Computed values

At the LDA level, Li1 Mg1 Rb1 S2 (space group I-4m2, tetragonal) shows a computed band gap of 3.20 eV.